DFT results

Compound, Space group, Theory, Result
NbTi3Si2Ge2, "Pmmm, #47", DFT-r2SCAN, unit-cell volume 124.4 Å³; number of atoms in the cell 8
Cu2AgZn3, "Immm, #71", DFT-r2SCAN, unit-cell volume (24 atoms) 324.0 Å³
V5Mn2Zn3, "P4/mmm, #123", DFT-r2SCAN, unit-cell volume 804.0 Å³; number of atoms in the cell 60; volume per atom 13.40 Å³
ordered Ca4Mg0.5Zn0.5Fe3Si8O24, "C2, #5", r²SCAN+U, unit-cell volume 1798 Å³; number of atoms in the cell 160
YTh5N4, "P-3m1, #164", DFT-r2SCAN, unit-cell volume 209.2 Å³; number of atoms in the cell 10; volume per atom 20.92 Å³
CaGa4, "I4/mmm, #139", r²SCAN+D3(BJ), unit-cell volume 196.6 Å³; number of formula units Z 2
Hf6NiAl2, "P-62m, #189", PET-OMat-S (machine-learned potential), unit-cell volume 176.5 Å³; number of atoms in the cell 9
AsGaSe2Te, "R3m, #160", r²SCAN+D3(BJ), "unit-cell volume (hexagonal axes, Z = 3) 357.8 Å³"
A15 V3As, Pm-3n, DFT-PBEsol, unit-cell volume 101.9 Å³; number of formula units Z 2
Tl6MnNbS8, "P-43m, #215", r²SCAN+rVV10, unit-cell volume (16 atoms) 431.5 Å³; volume per atom 26.97 Å³
W2Mo2Se3Te5, "P3m1, #156", rev-vdW-DF2, unit-cell volume 281.5 Å³; number of formula units Z 1; volume per atom 23.46 Å³
NdSmO3, "Ibca, #73", DFT-r2SCAN, unit-cell volume 1345 Å³; number of atoms in the cell 80
ordered Mo0.25W0.75S2, "Pmm2, #25", PBE+D3(BJ), unit-cell volume (12 atoms) 208.5 Å³; volume per atom 17.38 Å³
YAl2GaN4, Cmmm, DFT-PBE, unit-cell volume 168.3 Å³; number of formula units Z 2
Pt6InAl, P4/mmm, DFT-r2SCAN, unit-cell volume 123.9 Å³; number of formula units Z 1
La6Co2Au, "Immm, #71", DFT-r2SCAN, unit-cell volume (36 atoms) 1008 Å³
Mn2ZnC, "P6_3/mmc, #194", DFT-r2SCAN, unit-cell volume (Z = 2) 91.44 Å³
NiAuPd3Ga, "P-6m2, #187", optPBE-vdW, unit-cell volume 92.36 Å³; number of atoms in the cell 6
Pa2Ni8P, "Amm2, #38", DFT-r2SCAN, unit-cell volume (22 atoms) 296.6 Å³; volume per atom 13.48 Å³
ordered Cs2Te0.5S0.5, "P4/mmm, #123", DFT-r2SCAN, unit-cell volume (6 atoms) 313.4 Å³; volume per atom 52.24 Å³
Ba2ScTaO6, "C2/m, #12", MACE-MPA-0 (machine-learned potential), unit-cell volume (20 atoms) 287.5 Å³; volume per atom 14.38 Å³
Li3Pr2(BO3)3, "P2_1/c, #14", DFT-r2SCAN, unit-cell volume 713.3 Å³; number of formula units Z 4
BiSb3Te3, "R-3m, #166", r²SCAN+rVV10, "unit-cell volume (hexagonal axes, 42 atoms) 1383 Å³; volume per atom 32.92 Å³"
Sn6SSe5, "Amm2, #38", rev-vdW-DF2, unit-cell volume 633.7 Å³; number of formula units Z 2